Simulation summary

With r2SCAN, we obtain for orthorhombic Rh₂Ni₅Co (space group Pbam) a Co–Rh nearest-neighbor distance of 2.51 Å and a distance between nearest nickel atoms of 2.51 Å.

With r2SCAN, we obtain for orthorhombic Ga₉Ir₃Sc₂ (space group Cmcm) an Ir–Ga nearest-neighbor distance of 2.51 Å and a Sc–Ga nearest-neighbor distance of 2.92 Å.

Calculations on hexagonal NiLaSb (space group P6₃/mmc) with r2SCAN yield a Ni–Sb nearest-neighbor distance of 2.54 Å and a La–Ni nearest-neighbor distance of 3.32 Å.

Calculations on monoclinic NaI₂ (space group C2/c) with r2SCAN+rVV10 yield a Na–I nearest-neighbor distance of 3.13 Å.

With r2SCAN, we obtain for ZrCu3Zn9 (space group C2/m) a distance between nearest copper atoms of 2.44 Å, a Cu–Zn nearest-neighbor distance of 2.44 Å and a Zr–Zn nearest-neighbor distance of 2.98 Å.

With r2SCAN, we obtain for tetragonal Pd₄Ti₃As₄ (space group I4̄2m) a Pd–As nearest-neighbor distance of 2.52 Å and a Ti–Pd nearest-neighbor distance of 2.53 Å.

Calculations on tetragonal Al₄InY₅ (space group P4/mmm) with r2SCAN yield an Y–Al nearest-neighbor distance of 3.12 Å and an Y–In nearest-neighbor distance of 3.24 Å.

Calculations on orthorhombic NiSc₂As (space group Amm2) with r2SCAN yield a Ni–As nearest-neighbor distance of 2.49 Å and a Sc–Ni nearest-neighbor distance of 2.69 Å.